We ran r²SCAN on a (01$\bar{1}$2) slab of rhombohedral Sc$_{5}$Hf$_{3}$N$_{8}$ (space group R$\bar{3}$m) (remark: on the Sc3HfN4 side of (01−12), next to N and Sc) and found that its activation barrier E$_{a}$ for H$_{2}$(ads) dissociation calculated with the r2SCAN functional is 0.66 eV, its E$_{a}$(H$_{2}$(g) dissociative adsorption, r2SCAN) is 0.557 eV, its r2SCAN dissociative adsorption energy of H$_{2}$ (adjacent fragments) is 0.50 eV and its E$_{TS}$(H$_{2}$ dissociation, r²SCAN) is 0.56 eV.